Y6CP2 in No. 14 / r2SCAN / mean Bader basin volume (Y): 22.0 Å³ / mean Bader basin volume (C): 19.9 Å³ / mean Bader basin volume (P): 32.1 Å³
SrSiTeO6 in No. 149 / a fit to the RPA's screening (on r²SCAN's bands) / inverse range of the screening: 1.43 Å⁻¹
Fe8Co in No. 139, (631) face / r2SCAN / surface energy: 2.67 J/m2
Na5Nd4Si4O16F in No. 82 / r2SCAN (remark: without LO-TO splitting) / top optical phonon: 960 cm-1
Fe5(PO4)4 in P-1 / r²SCAN+U, with HSE06's ε∞ / highest vibration at Γ, with the longitudinal shift: 1204 cm⁻¹
CsCaICl2 in No. 123 / r²SCAN+rVV10 / mean Bader charge (Cs): 0.86 e / mean Bader charge (Ca): 1.57 e / mean Bader charge (I): -0.76 e / mean Bader charge (Cl): -0.83 e
cubic SiC2N4(110)/orthorhombic calcium orthostannate (101) interface / r²SCAN+rVV10 / work of separation: 1.50 J/m² / shortest distance across: 1.60 Å / interface dipole: 0.66 eV
Rb3MnO3 in No. 14 / r²SCAN+U / bulk over shear modulus: 2.34 / longitudinal sound speed: 3.79 km/s / transverse sound speed: 1.98 km/s / mean sound speed: 2.21 km/s / Debye temperature: 241 K / minimum lattice thermal conductivity: 0.58 W/(m K)
SrLa2Te4 in No. 122 / r²SCAN and r²SCAN+rVV10 / highest polar longitudinal frequency: 166 cm-1
K2MoBr5Cl in C2 / r²SCAN+U+rVV10 shifted to the HSE06 gap / calculated onset above band gap: 0.12 eV / onset of direct absorption at 10 per μm: 3.81 eV / direct absorption at 589 nm: 7.0 per μm / efficiency of an ideal solar cell 0.5 μm thick by direct absorption: 29.0 %
AgBS2 in No. 161 / r2SCAN / powder d: 15.4 pm/V / largest d with pump and harmonic polarised alike: 23.2 pm/V / Miller ratio: 0.224 pm/V
Mg2FeO4 in Fd-3m / r²SCAN+U / mean Bader basin volume (Mg): 4.4 Å³ / mean Bader basin volume (Fe): 9.0 Å³ / mean Bader basin volume (O): 13.8 Å³
NaAlSiO4 in I-4 / SevenNet-l3i5 (machine-learned potential) / lowest optical phonon at the zone centre (negative if imaginary): 127.4 cm⁻¹
Sr3Ga3SbSi2O14 in P321, Mn on Ga's site, in the growth that favours it most / r²SCAN with HSE06 band edges (remark: further charges may be stable) / formation energy with Fermi level at valence band top (charge -3): 14.90 eV / formation energy with Fermi level at valence band top (charge -4): 20.57 eV
Ge(SeO3)2 in No. 205, nitrogen-on-oxygen substitution / r²SCAN with HSE06 band edges / unpaired electrons (charge +3): 0.00 / unpaired electrons (charge +2): 1 / unpaired electrons (charge +1): 0.00 / unpaired electrons (charge 0): 1 / unpaired electrons (charge -1): 0.00
Rb2NaMoF6 in No. 225, (100) face, top layer half a plane of Rb, then F, from the bulk band edges / r²SCAN+U / surface ionization energy: 4.14 eV
Ti2NiP in No. 11 / r2SCAN / electrons per atom (filled shells, Ti 3d): 3.0 / band centre from the Fermi level (filled shells, Ti 3d): -1.91 eV / electrons per atom (filled shells, Ni 3d): 8.8 / band centre from the Fermi level (filled shells, Ni 3d): -2.65 eV / electrons per atom (filled shells, P 3p): 3.9 / band centre from the Fermi level (filled shells, P 3p): -4.58 eV
Fe6NiGa2 in No. 71 / r2SCAN / net moment: 1.83 μB/atom
Cd2LaNi in No. 63, uniaxial strain ∥ [010]: +0.75% / r2SCAN / density of states within about 0.2 eV of the Fermi level: 0.457 states/eV per atom / energy relative to the unstrained cell: 0.231 meV/atom / uniaxial stress, positive in tension: 0.683 GPa
NaInSe2 in No. 122, lattice fixed to that of NaGaSe2 / r2SCAN / lowest optical phonon at the zone centre (negative if imaginary): 41.87 cm⁻¹ / mean electronic relative permittivity: 5.046 / long-wavelength refractive index (mean over directions): 2.246
Ca2SnBi2 in No. 194 / r²SCAN+rVV10 / wavelength (dip in reflectance): 440 nm / reflectance (dip in reflectance): 45 %
Rb2Cu2TiS4 in No. 132, at a temperature of 300 K / r2SCAN / cubic forces at classical thermal displacements percent of harmonic: 21 / four phonon percent of heat carrying phonons scattering: 15 / tunnelling percent of conductivity: 7
InSbS3 in No. 156 / r²SCAN+D3(BJ) / energy of formation: -0.58 eV/atom
Ti4AuC2P in P-6m2 / r2SCAN / shear modulus: 81.6 GPa / Young's modulus: 213 GPa / Poisson ratio: 0.30 / density: 6.95 g/cm³ / hydrostatic bulk modulus: 179 GPa / universal anisotropy index: 0.04
TlAlO2 in No. 155 / r²SCAN+rVV10 / energy of formation: -2.38 eV/atom
Ti3MoSi4 in No. 36, (110) face, film thickness 11.7 Å / HISS+SOC / density of states within about 0.2 eV of the Fermi level: 0.441 states/eV per atom
ZrCuAl in No. 74 / HSE06 / bulk modulus: 121 GPa
CdGaPS in R3m / r2SCAN / density: 4.53 g/cm³ / energy above competing phases: 39 meV/atom / cohesive energy: 3.19 eV/atom
orthorhombic magnesium tin nitride, at a temperature of 600 K / r2SCAN / lattice thermal conductivity: 20 W/(m K) / isotopically pure lattice thermal conductivity: 21 W/(m K) / lattice thermal conductivity in 100 nm grains: 8.7 W/(m K) / lattice thermal diffusivity: 7.4 mm²/s / isochoric heat capacity: 2.72 MJ/(m³ K) / heat capacity weighted anharmonic linewidth percent of frequency: 0.92
zircon-type scandium vanadate in No. 141 / LDA (remark: doubtful: it includes the strain energy of another functional's geometry) / energy of formation: -3.33 eV/atom
Ge28Ga26Se46 glass / r2SCAN (remark: a learned potential made the glass) / static dielectric constant: 14.917
YMn2Al9 in P6/mmm / r2SCAN / energy of formation: -0.18 eV/atom